Computed values

crystal & symmetry & theory & volume of the unit cell (18 atoms) [Å³] \\
\hline
Cu3 Ga2 P4 & Pm & r2SCAN+rVV10 & 306.9 \\